PbI₂/Bi₂Te₂Se heterobilayer
functional: r2SCAN+rVV10
E_bind: 10.29 meV/Å^2
interface spacing: 3.742 Å